tetragonal caesium selenide (space group I4/mmm, tetragonal)
functional: rev-vdW-DF2
unit cell volume (12 atoms): 590.4 Å³